Calculated properties

We ran DFT (r2SCAN) on tetragonal Al2CuNi in P4/mmm, #123 and found that its cell volume (Z = 1) is 49.04 Å³.
When rhombohedral ordered Ga0.5In0.5N in R3m, #160 is calculated with revPBE+D3(BJ), the cell volume (hexagonal axes, 12 atoms) is 164.2 Å³.
When orthorhombic ZrAc2S5 in Pbam, #55 is calculated with DFT (r2SCAN), the cell volume (16 atoms) is 391.8 Å³ and the volume per atom is 24.49 Å³.
We ran PET-OMat-S (machine-learned potential) on rhombohedral AuCo2Sc4 in R-3m, #166 and found that its cell volume (hexagonal axes) is 384.4 Å³ and its number of formula units Z is 3.